Calculated properties

C3Na3O9Y (space group Ama2) by r²SCAN (remark: signs depend on the cell's orientation) => optical-phonon contribution to the Pockels tensor element r33 -2.41 pm/V, optical-phonon contribution to the Pockels tensor element r13 -0.04 pm/V, optical-phonon contribution to the Pockels tensor element r51 -0.10 pm/V, optical-phonon contribution to the Pockels tensor element r42 -0.53 pm/V, optical-phonon contribution to the Pockels tensor element r23 -0.51 pm/V